Simulation summary

compound; symmetry; method; remark; result
rhombohedral KTl2NdI6; R3; r2SCAN+rVV10; 4f levels left out; "ΔE_hull 66 meV/atom; D_calc 4.86 g/cm3; DFT+SOC formation energy -1.207 eV/atom"
tetragonal YbZnGaAl2; I4mm; r2SCAN meta-GGA; -; "absorption cross section per unit volume of a small sphere in water from 400 to 700 nm 9.9 μm²/μm³; absorption cross section per unit volume of a small sphere in water from 700 to 1350 nm 5.9 μm²/μm³"